Calculated properties

crystal & symmetry & functional & result & experiment \\
\hline
Cs4IrO4 & C2/m & r²SCAN and HSE06 & electronic permittivity 3.54; ionic permittivity 6.27; refractive index 1.88; birefringence 0.219; reflectance below the gap 0.094; electronic polarisability 24.5 Å³ per formula unit & - \\
Ca2V2O7 & C2/m & hybrid DFT (HSE06) & electronic permittivity 3.30; refractive index 1.82; birefringence 0.061; reflectance below the gap 0.084; electronic polarisability 16.7 Å³ per formula unit & - \\
RbCr(C2O4)2·2H2O & C2/m & r²SCAN+U and HSE06 & electronic permittivity 2.33; ionic permittivity 2.01; refractive index 1.53; birefringence 0.246; reflectance below the gap 0.043; electronic polarisability 17.9 Å³ per formula unit & - \\
K$_{3}$FeO$_{3}$ & C2/m, monoclinic & r²SCAN+U and HSE06 & electronic permittivity 2.86; ionic permittivity 5.53; refractive index 1.69; birefringence 0.145; reflectance below the gap 0.066; electronic polarisability 11.4 Å³ per formula unit & - \\
AuIrF$_{6}$ & P$\bar{1}$, triclinic & hybrid DFT (HSE06) & electronic permittivity 3.88; refractive index 1.97; birefringence 0.513; reflectance below the gap 0.107; electronic polarisability 13.3 Å³ per formula unit & - \\
SnIrSe & P2$_{1}$/c, monoclinic & hybrid DFT (HSE06) & electronic permittivity 16.8; refractive index 4.10; birefringence 0.074; reflectance below the gap 0.370; electronic polarisability 12.3 Å³ per formula unit & - \\
ZnTiN$_{2}$ (zinc titanium nitride) & I$\bar{4}$2d, tetragonal & hybrid DFT (HSE06) & electronic permittivity 6.72; refractive index 2.59; birefringence 0.090; reflectance below the gap 0.196; electronic polarisability 7.48 Å³ per formula unit & - \\
Tl$_{2}$SeBr$_{6}$ & I4/m, tetragonal & HSEsol & electronic permittivity 5.46; lowest optical vibration at Γ 18 cm⁻¹; highest vibration at Γ, with the longitudinal shift 253 cm⁻¹ & - \\
Ga$_{3}$AlP$_{4}$ & P$\bar{4}$3m, cubic & DFT (r2SCAN) & electronic permittivity 8.84; ionic permittivity 2.08; refractive index 2.97; birefringence 0.000; reflectance below the gap 0.247; electronic polarisability 28.1 Å³ per formula unit & - \\
Hf$_{2}$TiO$_{6}$ & P4$_{2}$/mnm, tetragonal & r²SCAN0 & electronic permittivity 4.43; lowest optical vibration at Γ 73 cm⁻¹; highest vibration at Γ, with the longitudinal shift 835 cm⁻¹ & - \\
ScZrMoO6 & P42nm & r²SCAN+U and HSE06 & electronic permittivity 5.06; ionic permittivity 72.6; refractive index 2.25; birefringence 0.060; reflectance below the gap 0.148; electronic polarisability 14.9 Å³ per formula unit & - \\
MnZrF$_{6}$ (manganese hexafluorozirconate) & R$\bar{3}$, rhombohedral & r²SCAN+U and HSE06 & electronic permittivity 2.06; ionic permittivity 4.53; refractive index 1.44; birefringence 0.005; reflectance below the gap 0.032; electronic polarisability 8.22 Å³ per formula unit & - \\
trigonal tripotassium sodium diselenate & - & hybrid DFT (HSE06) & electronic permittivity 2.37; refractive index 1.54; birefringence 0.019; reflectance below the gap 0.045; electronic polarisability 16.6 Å³ per formula unit & - \\
cubic sodium tetraselenophosphate & - & DFT (r2SCAN) & electronic permittivity 4.71; ionic permittivity 6.62; refractive index 2.17; birefringence 0.000; reflectance below the gap 0.136; electronic polarisability 25.7 Å³ per formula unit & - \\
ZnSe & P63mc & hybrid DFT (HSE06) & electronic permittivity 6.01; refractive index 2.45; birefringence 0.006; reflectance below the gap 0.177; electronic polarisability 6.79 Å³ per formula unit & ZnSe (F-43m): refractive index 2.4 (mean value); ZnSe (cubic, F-43m): electronic permittivity 5.9 \\
Sr3SnTe4 & P4/mmm & hybrid DFT (HSE06) & electronic permittivity 9.63; refractive index 3.10; birefringence 0.662; reflectance below the gap 0.263; electronic polarisability 50.8 Å³ per formula unit & - \\
mercury pyroantimonate pyrochlore & - & hybrid DFT (HSE06) & electronic permittivity 4.54; refractive index 2.13; birefringence 0.000; reflectance below the gap 0.130; electronic polarisability 18.1 Å³ per formula unit & - \\
CsEuBr$_{3}$ (cesium europium bromide) & Pnma, orthorhombic & hybrid DFT (HSE06) & electronic permittivity 2.92; refractive index 1.71; birefringence 0.011; reflectance below the gap 0.069; electronic polarisability 18.2 Å³ per formula unit & - \\
LuGaO$_{3}$ & P6$_{3}$cm, hexagonal & hybrid DFT (HSE06) & electronic permittivity 3.73; refractive index 1.93; birefringence 0.008; reflectance below the gap 0.101; electronic polarisability 6.71 Å³ per formula unit & - \\
Ba$_{4}$WN$_{4}$Cl$_{2}$ & P2$_{1}$/m, monoclinic & hybrid DFT (HSE06) & electronic permittivity 3.89; refractive index 1.97; birefringence 0.099; reflectance below the gap 0.107; electronic polarisability 31.9 Å³ per formula unit & - \\